{"formula": "Co1 Ni1 Pt2 Ru2 V2", "sg": "Pmmm", "case": "(1+1) SL", "xc": "PBEsol", "electronic DOS in a window of about ±0.4 eV centered on the Fermi energy [states/eV per atom]": 0.911}
{"formula": "Mn8 V1 W3", "sg": "P3m1", "case": "+2.4% (0001) biaxial strain", "xc": "TASK", "electronic DOS in a window of about ±0.4 eV centered on the Fermi energy [states/eV per atom]": 1.265}
{"formula": "D03 triiron silicide", "xc": "PBEsol", "electronic DOS in a window of about ±0.4 eV centered on the Fermi energy [states/eV per atom]": 0.927, "spin polarization near the Fermi level [%]": 18.10, "largest local magnetic moment (spin contribution) [Bohr magnetons]": 2.441, "magnetocrystalline anisotropy per atom (positive favours an easy axis over an easy plane) [meV per atom]": 0.000, "magneto-crystalline anisotropy energy (MAE) per volume (positive values favour an easy axis) [MJ/m³]": 0.000, "mL (most magnetic element) [Bohr magnetons]": 0.026, "lab value": "ordered moment = 2.2 μB (D0_3 (AlFe3 type), for Fe, 0 K, C site), magnetic anisotropy constant = 0.0108 MJ/m³ (D0_3 (AlFe3 type), 0 K)"}
{"formula": "V2W7", "sg": "P-3m1", "xc": "SCAN", "electronic DOS in a window of about ±0.4 eV centered on the Fermi energy [states/eV per atom]": 0.418}
{"formula": "Mo2 Nb3 W6", "sg": "C2/m", "case": "lattice fixed to that of V3W6Mo2", "xc": "r2SCAN+rVV10", "electronic DOS in a window of about ±0.4 eV centered on the Fermi energy [states/eV per atom]": 0.406}
{"formula": "Co7 Ge6 Zr4", "sg": "Im-3m", "case": "Al replacing Co (6-fold site), 1 out of 14", "xc": "rMS-RPBEl", "electronic DOS in a window of about ±0.4 eV centered on the Fermi energy [states/eV per atom]": 0.643}
{"formula": "Ga2 Ge1 Te1", "sg": "R-3m", "xc": "r2SCAN", "electronic DOS in a window of about ±0.4 eV centered on the Fermi energy [states/eV per atom]": 0.450}
{"formula": "Bi1 S4 Sb3 Sc4", "sg": "I4mm", "xc": "vdW-DF-C09", "electronic DOS in a window of about ±0.4 eV centered on the Fermi energy [states/eV per atom]": 0.433}